{"formula": "tetragonal tungsten bronze K₂CeTa₅O₁₅", "xc": "r²SCAN+U", "sizes of spin moments (with spin-orbit coupling, Ce) [μB]": 0.94, "net spin moment (with spin-orbit coupling) [μB per formula unit]": 0.99}
{"formula": "PZT 75/25", "sg": "P1", "case": "mobile electrons", "xc": "r²SCAN + spin-orbit coupling", "Seebeck coefficient at 900 K (doping 1e+18 per cm³) [μV/K]": -763, "Seebeck coefficient at 900 K (doping 1e+19 per cm³) [μV/K]": -564, "Seebeck coefficient at 900 K (doping 1e+20 per cm³) [μV/K]": -367, "Seebeck coefficient at 900 K (doping 1e+21 per cm³) [μV/K]": -179}
{"formula": "YPtGe", "sg": "Imm2", "xc": "r2SCAN", "plasma frequency [eV]": 3.20, "rms Fermi velocity [×10⁵ m/s]": 5.02, "resistivity times mean free path [×10⁻¹⁶ Ω m²]": 26.6, "lowest plasma frequency [eV]": 2.16, "highest plasma frequency [eV]": 4.22, "resistivity times mean free path along best axis [×10⁻¹⁶ Ω m²]": 14.4}
{"formula": "GaSbTeO₆", "sg": "P312", "xc": "LDA", "remark": "doubtful: it relaxed to a cell whose proportions differ from the given one's by over 8%", "elastic constant C13 [GPa]": 33.68, "elastic constant C33 [GPa]": 39.19, "elastic constant C44 [GPa]": 16.19, "Poisson's ratio (Hill average)": 0.312, "longitudinal speed of sound in a polycrystal [km/s]": 4.325, "transverse speed of sound in a polycrystal [km/s]": 2.258}
{"formula": "Ta₄W₅", "sg": "I4/mmm", "xc": "HSE06", "density of states within about 0.2 eV of the Fermi level [states/eV per atom]": 0.532}
{"formula": "Sc₆PtP₂Se₃", "sg": "C2/m", "xc": "r2SCAN", "permittivity at 633 nm (ε1)": 4.0, "permittivity at 633 nm (ε2)": 6.5}
{"formula": "Mn₆Fe₃Co₂Ni", "sg": "Cm", "xc": "r2SCAN", "formation energy [eV/atom]": 0.5}
{"formula": "SrPdAuAl₂", "sg": "P4/nmm", "xc": "r2SCAN", "bulk modulus [GPa]": 84}